| Compound | Symmetry | Functional | Cohesive energy by the RPA [eV per atom] |
|---|---|---|---|
| Ba2InGaO5 | Imma | the RPA on formation and cohesion (on r²SCAN's orbitals) | 4.86 |